Computed values

Crystal & Space group & System & Functional & Remark & Net moment [μB per atom] \\
\hline
ordered Cr$_{2}$As$_{0.5}$P$_{0.5}$ & P4/nmm & 2/2 superlattice & DFT (PBEsol) & not the ground state & 1.25 \\
MnAu$_{2}$Ag$_{6}$ & P$\bar{1}$ & uniaxial [100] strain of +2%, laterally clamped & WC & - & 0.47 \\
LaIn3 & Pm-3m & - & r2SCAN+rVV10 & - & 0.00 \\
Fe$_{2}$KSe$_{2}$ & I4/mmm & - & DFT (PBEsol) & - & 1.16 \\
CuMnF6 & R-3 & - & r2SCAN+U & - & 0.00 \\
Mn$_{2}$Sc$_{2}$O$_{7}$ & Fd$\bar{3}$m & - & r2SCAN+U & - & 0.55 \\
Ce$_{3}$Ni$_{2}$O$_{6}$ & I4/mmm & - & DFT (PBEsol) & - & 0.14 \\
dimolybdenum trioxide & R$\bar{3}$c & - & HSE06 hybrid DFT & - & 0.00 \\
VCoB & Cmcm & - & r2SCAN meta-GGA & - & 0.58 \\
BaNdGaO$_{4}$ & I4mm & - & r2SCAN meta-GGA & 4f moments left out & 0.00 \\
YMnGa6 & P4/mmm & - & r2SCAN meta-GGA & - & 0.00 \\
CaNb3O6 & Immm & - & HSE06 hybrid DFT & the magnetic order is undecided & 0.00 \\
Sc$_{2}$ZrAg & P4/mmm & - & r2SCAN meta-GGA & - & 0.00 \\
Ni3InN & Pm-3m & - & r2SCAN meta-GGA & - & 0.00 \\
CrSn$_{2}$ & P6$_{2}$22 & - & optB88-vdW+SOC & - & 1.15 \\
La3Mn2Ge7 & Cmmm & - & r2SCAN meta-GGA & - & 0.00 \\